{"compound": "ordered Mg₀.₇₅Zn₀.₂₅O", "space_group": "No. 25", "system": "at p = 8 GPa", "method": "PBEsol", "remark": "without LO-TO splitting", "ω_max(Γ) [1/cm]": 585}
{"compound": "MnGeO3", "space_group": "Pmma", "method": "r2SCAN+rVV10", "remark": "not the ground state; without LO-TO splitting", "ω_max(Γ) [1/cm]": 793}
{"compound": "Ca₂Ag₈BiSb", "space_group": "No. 115", "method": "PBEsol", "remark": "without LO-TO splitting", "ω_max(Γ) [1/cm]": 222}
{"compound": "WOs₂Ni", "space_group": "No. 123", "method": "PBEsol", "remark": "without LO-TO splitting", "ω_max(Γ) [1/cm]": 218}
{"compound": "yttrium orthoniobate (YNbO₄)", "space_group": "No. 13", "method": "r2SCAN", "remark": "without LO-TO splitting", "ω_max(Γ) [1/cm]": 805, "experimental value": "YNbO4 (M fergusonite (monoclinic), C2/c): highest zone-centre phonon 815 cm⁻¹ (powder, Raman-active modes only, Raman spectroscopy)"}
{"compound": "Ti₂CuPdGa₂", "space_group": "No. 187", "method": "PBEsol", "remark": "without LO-TO splitting", "ω_max(Γ) [1/cm]": 302}
{"compound": "MgNiO₃", "space_group": "No. 62", "method": "r2SCAN+U", "remark": "has imaginary modes; without LO-TO splitting", "ω_max(Γ) [1/cm]": 676}
{"compound": "CuInGeSe₄", "space_group": "No. 82", "method": "r2SCAN+rVV10", "remark": "without LO-TO splitting", "ω_max(Γ) [1/cm]": 272}
{"compound": "ordered AlSb₀.₆As₀.₄", "space_group": "No. 5", "method": "PBEsol", "remark": "without LO-TO splitting", "ω_max(Γ) [1/cm]": 336}
{"compound": "Rb3TlCl4", "space_group": "I4/mmm", "system": "+3% biaxial strain in the (100) plane, other dimensions held", "method": "PBEsol", "remark": "without LO-TO splitting", "ω_max(Γ) [1/cm]": 129}
{"compound": "Sc2SnTe4", "space_group": "C2/m", "method": "r2SCAN+rVV10", "remark": "without LO-TO splitting", "ω_max(Γ) [1/cm]": 243}
{"compound": "Mg₃Pb₂HgS₆", "space_group": "No. 156", "system": "lattice fixed to that of Mg₃Cd₂HgS₆", "method": "PET-OMat-S (machine-learned potential)", "remark": "without LO-TO splitting", "ω_max(Γ) [1/cm]": 397}